Crystal; Space group; Functional; Remark; Result
scheelite GdVO4; -; r2SCAN+U; -; volume of the unit cell (Z = 4) 292.6 Å³
alpha-MnTe; P63/mmc; DFT (r2SCAN); -; "volume of the unit cell 97.88 Å³; number of formula units Z 2"
Ca1 S2 Sc2 Si1; No. 63; DFT (r2SCAN); -; "unit cell volume (Z = 4) 467.8 Å³; volume per atom 19.49 Å³"
Ca3NF3; P21/m; DFT (LDA); -; cell volume V (Z = 2) 202.6 Å³
rock-salt ScN; No. 225; SOGGA; -; "cell volume V 89.02 Å³; number of atoms in the cell 8"
ordered Sb2S1.5Te1.5; No. 12; PET-MAD-S 1.6+D3(BJ) (machine-learned potential); -; unit cell volume (20 atoms) 587.3 Å³
Al1 Cu2 Sc1; No. 225; AM05; -; unit cell volume (Z = 4) 229.3 Å³
Au1 Sb1; No. 11; DFT-PBEsol; -; "unit cell volume 87.55 Å³; number of formula units Z 2"
Ba4Cu3Mn2O4S4; Ibam; DFT (r2SCAN); -; "cell volume V 1217 Å³; number of atoms in the cell 68"
Al3 N2 P1; No. 36; MACE-MPA-0 (machine-learned potential); -; "unit-cell volume 320.3 Å³; number of atoms in the cell 24"
Br1 Co2 P1; No. 187; MACE-MPA-0 (machine-learned potential); -; unit-cell volume (4 atoms) 60.66 Å³
Li1 Sb3 Zr5; No. 193; DFT (r2SCAN); -; "volume of the conventional unit cell 377.8 Å³; number of formula units Z 2; volume per atom 20.99 Å³"
Al2 Ga1 In1 O6; No. 8; DFT-PBEsol; -; "unit cell volume 218.8 Å³; number of atoms in the cell 20"
O2 Zr1; No. 137; PBE+U; -; "unit-cell volume 69.30 Å³; number of formula units Z 2; volume per atom 11.55 Å³"
Te2 Zr1; No. 194; r2SCAN+rVV10; -; "cell volume (6 atoms) 189.2 Å³; volume per atom 31.54 Å³"
Sb1 Sn1; No. 187; DFT-PBE; -; unit cell volume (2 atoms) 55.20 Å³
Ba1 Hg1 Pb1 Sr1; No. 216; DFT (LDA); -; "conventional cell volume 524.0 Å³; number of atoms in the cell 16"
O7 V3; No. 9; r2SCAN+U; -; "cell volume 403.2 Å³; number of atoms in the cell 40; volume per atom 10.08 Å³"
Ag1 Hf1 Pd3 Zr1; No. 44; AM05; -; unit cell volume (Z = 4) 405.6 Å³
C10H6N2O2; No. 2; rVV10; doubtful: the cell isn't fully relaxed; "unit cell volume 419.1 Å³; number of formula units Z 2"
Au6 Ge1 Rb2 Sn1; No. 160; DFT-PBEsol; -; volume of the unit cell (hexagonal axes, 30 atoms) 768.2 Å³
wurtzite GaSb; No. 186; SevenNet-l3i5 (machine-learned potential); -; "cell volume 119.1 Å³; number of atoms in the cell 4"
Ba1 P2 Pd3; No. 12; r2SCANh; -; "unit cell volume 466.6 Å³; number of atoms in the cell 24; volume per atom 19.44 Å³"
Pd1 Sn2; No. 225; DFT (r2SCAN); -; "cell volume 272.2 Å³; number of formula units Z 4; volume per atom 22.68 Å³"
Ag4 Cu1 Mo3; No. 10; SevenNet-0 (machine-learned potential); -; "cell volume V 128.8 Å³; number of atoms in the cell 8; volume per atom 16.11 Å³"
Bi2 In1 Te1; No. 123; r2SCAN+rVV10; -; unit cell volume (Z = 1) 127.9 Å³
Ba1 Li1 Nd1 Te3; No. 63; DFT-PBE; -; "cell volume V 820.3 Å³; number of atoms in the cell 24; volume per atom 34.18 Å³"
Bi1 I1 O2 Sr1; No. 63; rev-vdW-DF2; -; unit cell volume (Z = 4) 460.4 Å³
Eu1 Ge1 Li2 S4; No. 121; revPBE; -; "cell volume 345.6 Å³; number of atoms in the cell 16"
C6 Nb1 Ta4 V1; No. 164; DFT (r2SCAN); -; cell volume V (12 atoms) 129.6 Å³
Cd3 Hg1 Mg2 S6; No. 156; DFT (LDA); -; "unit cell volume 285.7 Å³; number of formula units Z 1"
Al2 Pd5 Y1; No. 139; PET-OMat-S (machine-learned potential); -; unit-cell volume (16 atoms) 257.2 Å³